| Compound | Symmetry | System | Functional | Remark | Result |
|---|---|---|---|---|---|
| SnS2 | R-3m | electrons | r2SCAN+SOC | - | Seebeck coefficient at 600 K (doping 1e+18 per cm³) -630 μV/K; Seebeck coefficient at 600 K (doping 1e+19 per cm³) -432 μV/K; Seebeck coefficient at 600 K (doping 1e+20 per cm³) -236 μV/K; Seebeck coefficient at 600 K (doping 1e+21 per cm³) -69 μV/K |
| monoclinic lanthanum silver bismuth sulfide (LaAg2BiS4) | No. 10 | valence-band holes | HSE06+SOC | - | Seebeck coefficient at 600 K (doping 1e+18 per cm³) 610 μV/K; Seebeck coefficient at 600 K (doping 1e+19 per cm³) 414 μV/K; Seebeck coefficient at 600 K (doping 1e+20 per cm³) 236 μV/K; Seebeck coefficient at 600 K (doping 1e+21 per cm³) 74 μV/K |
| monoclinic Zn3(AsO4)2 | No. 14 | valence-band holes | HSE06+SOC | - | Seebeck coefficient at 600 K (doping 1e+18 per cm³) 713 μV/K; Seebeck coefficient at 600 K (doping 1e+19 per cm³) 514 μV/K; Seebeck coefficient at 600 K (doping 1e+20 per cm³) 318 μV/K; Seebeck coefficient at 600 K (doping 1e+21 per cm³) 139 μV/K |
| orthorhombic magnesium titanium oxide (MgTi2O5) | No. 36 | valence-band holes | r2SCAN+SOC | - | Seebeck coefficient at 600 K (doping 1e+18 per cm³) 791 μV/K; Seebeck coefficient at 600 K (doping 1e+19 per cm³) 593 μV/K; Seebeck coefficient at 600 K (doping 1e+20 per cm³) 395 μV/K; Seebeck coefficient at 600 K (doping 1e+21 per cm³) 205 μV/K |
| NaGaGe2O6 clinopyroxene | - | valence-band holes | HSE06+SOC | - | Seebeck coefficient at 600 K (doping 1e+18 per cm³) 786 μV/K; Seebeck coefficient at 600 K (doping 1e+19 per cm³) 588 μV/K; Seebeck coefficient at 600 K (doping 1e+20 per cm³) 391 μV/K; Seebeck coefficient at 600 K (doping 1e+21 per cm³) 203 μV/K |
| hexagonal SrYSi4N7 | No. 186 | valence-band holes | HSE06+SOC | - | Seebeck coefficient at 600 K (doping 1e+18 per cm³) 744 μV/K; Seebeck coefficient at 600 K (doping 1e+19 per cm³) 545 μV/K; Seebeck coefficient at 600 K (doping 1e+20 per cm³) 347 μV/K; Seebeck coefficient at 600 K (doping 1e+21 per cm³) 151 μV/K |
| Rb2U2O7 | P21/c | holes | HSE06+SOC | - | Seebeck coefficient at 600 K (doping 1e+18 per cm³) 736 μV/K; Seebeck coefficient at 600 K (doping 1e+19 per cm³) 537 μV/K; Seebeck coefficient at 600 K (doping 1e+20 per cm³) 340 μV/K; Seebeck coefficient at 600 K (doping 1e+21 per cm³) 150 μV/K |
| rhombohedral cadmium chloride (CdCl2) | No. 166 | electron carriers | r2SCAN+SOC | - | Seebeck coefficient at 600 K (doping 1e+18 per cm³) -461 μV/K; Seebeck coefficient at 600 K (doping 1e+19 per cm³) -267 μV/K; Seebeck coefficient at 600 K (doping 1e+20 per cm³) -102 μV/K |
| orthorhombic Ba5As2O2 | No. 46 | electron carriers | HSE06+SOC | - | Seebeck coefficient at 600 K (doping 1e+18 per cm³) -463 μV/K; Seebeck coefficient at 600 K (doping 1e+19 per cm³) -274 μV/K; Seebeck coefficient at 600 K (doping 1e+20 per cm³) -140 μV/K; Seebeck coefficient at 600 K (doping 1e+21 per cm³) -50 μV/K |
| Ag3VSe3S | R3m | electrons | r2SCAN+SOC | The undoped crystal's own electrons and holes change the coefficient by 10 μV/K or more up to 10¹⁹ per cm³ at 600 K and up to 10²⁰ at 900 K, and the second set's often at heavier doping and lower temperature too. Those values, of which some even have their sign reversed, hang on the gap, and on giving electrons and holes the same relaxation time. r2SCAN usually makes a gap too narrow. HSE06 gives these bands a gap of 1.53 eV; The electrons are so heavy that they may hop rather than move in bands, which the calculation assumes | Seebeck coefficient at 600 K (doping 1e+18 per cm³) -172 μV/K; Seebeck coefficient at 600 K (doping 1e+19 per cm³) -644 μV/K; Seebeck coefficient at 600 K (doping 1e+20 per cm³) -459 μV/K; Seebeck coefficient at 600 K (doping 1e+21 per cm³) -258 μV/K |
| C-type Y2O3 | - | electron carriers | r2SCAN+SOC | - | Seebeck coefficient at 600 K (doping 1e+18 per cm³) -510 μV/K; Seebeck coefficient at 600 K (doping 1e+19 per cm³) -314 μV/K; Seebeck coefficient at 600 K (doping 1e+20 per cm³) -138 μV/K; Seebeck coefficient at 600 K (doping 1e+21 per cm³) -35 μV/K |
| rhombohedral KZn2(BO3)Cl2 | No. 155 | valence-band holes | HSE06+SOC | - | Seebeck coefficient at 600 K (doping 1e+18 per cm³) 735 μV/K; Seebeck coefficient at 600 K (doping 1e+19 per cm³) 536 μV/K; Seebeck coefficient at 600 K (doping 1e+20 per cm³) 338 μV/K; Seebeck coefficient at 600 K (doping 1e+21 per cm³) 142 μV/K |
| CdGeN2 | I-42d | electrons | HSE06+SOC | - | Seebeck coefficient at 600 K (doping 1e+18 per cm³) -362 μV/K; Seebeck coefficient at 600 K (doping 1e+19 per cm³) -177 μV/K; Seebeck coefficient at 600 K (doping 1e+20 per cm³) -55 μV/K |
| Y4N2Te2Se | C2/m | electrons | r2SCAN+SOC | The undoped crystal's own electrons and holes change the coefficient by 10 μV/K or more up to 10¹⁸ per cm³ at 600 K and up to 10¹⁹ at 900 K, and the second set's often at heavier doping and lower temperature too. Those values hang on the gap, and on giving electrons and holes the same relaxation time. r2SCAN usually makes a gap too narrow. HSE06 gives these bands a gap of 1.05 eV | Seebeck coefficient at 600 K (doping 1e+18 per cm³) -600 μV/K; Seebeck coefficient at 600 K (doping 1e+19 per cm³) -428 μV/K; Seebeck coefficient at 600 K (doping 1e+20 per cm³) -238 μV/K; Seebeck coefficient at 600 K (doping 1e+21 per cm³) -55 μV/K |
| tetragonal Sr5Te4S | No. 139 | electron carriers | r2SCAN+SOC | - | Seebeck coefficient at 600 K (doping 1e+18 per cm³) -569 μV/K; Seebeck coefficient at 600 K (doping 1e+19 per cm³) -372 μV/K; Seebeck coefficient at 600 K (doping 1e+20 per cm³) -186 μV/K; Seebeck coefficient at 600 K (doping 1e+21 per cm³) -55 μV/K |
| tetragonal magnesium mercury sulfide (MgHg4S5) | No. 119 | electron carriers | r2SCAN+SOC | The undoped crystal's own electrons and holes change the coefficient by 10 μV/K or more up to 10¹⁸ per cm³ at 600 K and up to 10¹⁸ at 900 K, and the second set's often at heavier doping and lower temperature too. Those values hang on the gap, and on giving electrons and holes the same relaxation time. r2SCAN usually makes a gap too narrow | Seebeck coefficient at 600 K (doping 1e+18 per cm³) -249 μV/K; Seebeck coefficient at 600 K (doping 1e+19 per cm³) -117 μV/K; Seebeck coefficient at 600 K (doping 1e+20 per cm³) -42 μV/K |
| monoclinic mercury zinc telluride (HgZn2Te3) | No. 9 | valence-band holes | HSE06+SOC | - | Seebeck coefficient at 600 K (doping 1e+18 per cm³) 541 μV/K; Seebeck coefficient at 600 K (doping 1e+19 per cm³) 344 μV/K; Seebeck coefficient at 600 K (doping 1e+20 per cm³) 163 μV/K; Seebeck coefficient at 600 K (doping 1e+21 per cm³) 52 μV/K |
| hexagonal intermetallic TmCuSn | No. 194 | electron carriers | r2SCAN+SOC | The undoped crystal's own electrons and holes change the coefficient by 10 μV/K or more up to 10²¹ per cm³ at 300 K, up to 10²¹ at 600 K and up to 10²¹ at 900 K, and the second set's often at heavier doping and lower temperature too. Those values hang on the overlap, and on giving electrons and holes the same relaxation time. r2SCAN can close a real gap. In the DFT code and without spin-orbit coupling, HSE06 gives these bands no gap | Seebeck coefficient at 600 K (doping 1e+18 per cm³) -4 μV/K; Seebeck coefficient at 600 K (doping 1e+19 per cm³) -4 μV/K; Seebeck coefficient at 600 K (doping 1e+20 per cm³) -4 μV/K; Seebeck coefficient at 600 K (doping 1e+21 per cm³) -4 μV/K |
| HoAl3(BO3)4 | R32 | electrons | HSE06 | - | Seebeck coefficient at 600 K (doping 1e+18 per cm³) -745 μV/K; Seebeck coefficient at 600 K (doping 1e+19 per cm³) -547 μV/K; Seebeck coefficient at 600 K (doping 1e+20 per cm³) -349 μV/K; Seebeck coefficient at 600 K (doping 1e+21 per cm³) -154 μV/K |
| Cu2InGaO4 | P-3m1 | electrons | r2SCAN+SOC | The undoped crystal's own electrons and holes change the coefficient by 10 μV/K or more up to 10¹⁹ per cm³ at 900 K, and the second set's often at heavier doping and lower temperature too. Those values hang on the gap, and on giving electrons and holes the same relaxation time. r2SCAN usually makes a gap too narrow. HSE06 gives these bands a gap of 1.86 eV | Seebeck coefficient at 600 K (doping 1e+18 per cm³) -486 μV/K; Seebeck coefficient at 600 K (doping 1e+19 per cm³) -295 μV/K; Seebeck coefficient at 600 K (doping 1e+20 per cm³) -122 μV/K |
| Mg4V2O9 | P-3c1 | holes | r2SCAN+SOC | - | Seebeck coefficient at 600 K (doping 1e+18 per cm³) 816 μV/K; Seebeck coefficient at 600 K (doping 1e+19 per cm³) 618 μV/K; Seebeck coefficient at 600 K (doping 1e+20 per cm³) 419 μV/K; Seebeck coefficient at 600 K (doping 1e+21 per cm³) 223 μV/K |
| monoclinic KScH2As2O8 | No. 15 | electron carriers | HSE06+SOC | - | Seebeck coefficient at 600 K (doping 1e+18 per cm³) -504 μV/K; Seebeck coefficient at 600 K (doping 1e+19 per cm³) -308 μV/K; Seebeck coefficient at 600 K (doping 1e+20 per cm³) -133 μV/K |